Simulation summary

hexagonal Y2GeC in #194
functional: HSE06 hybrid DFT
conventional cell volume (8 atoms): 166.7 Å³

tetragonal erbium vanadium sulfide (ErVS4) in #141
functional: r2SCAN meta-GGA
unit cell volume: 571.0 Å³
number of formula units Z: 4

MoReS4 in Pm
functional: rVV10
cell volume V: 222.0 Å³
number of formula units Z: 2
volume per atom: 18.50 Å³

K2BiF6 in P-3m1
functional: DFT (PBEsol)
volume of the conventional unit cell (9 atoms): 149.4 Å³

triclinic lanthanum indium gallium oxide (La4In3GaO12) in #2
functional: r2SCAN meta-GGA
unit cell volume: 271.8 Å³
number of formula units Z: 1
volume per atom: 13.59 Å³

orthorhombic beryllium zinc sulfide (BeZnS2) in #26
functional: r2SCAN meta-GGA
unit cell volume: 135.1 Å³
number of formula units Z: 2

Er4NiIn in F-43m
functional: DFT (PBE)
volume of the unit cell (Z = 16): 2417 Å³

tetragonal intermetallic TiAu2 in #139
functional: r²SCAN+D3(BJ)-ATM
unit cell volume: 100.4 Å³
number of formula units Z: 2
volume per atom: 16.73 Å³

CsCl-type CsBr
functional: DFT (PBE)
volume of the conventional unit cell (2 atoms): 84.24 Å³
volume per atom: 42.12 Å³

orthorhombic zirconium titanium nitride (ZrTi2N3) in #71
functional: r2SCAN meta-GGA
volume of the unit cell (Z = 2): 125.0 Å³

orthorhombic intermetallic TiCoCuAl in #25
functional: DFT (PBEsol)
unit cell volume: 51.32 Å³
number of formula units Z: 1

rhombohedral Cd4Hg3S6Se in #160
functional: PET-OMat-S (machine-learned potential)
cell volume V (hexagonal axes): 1135 Å³
number of atoms in the cell: 42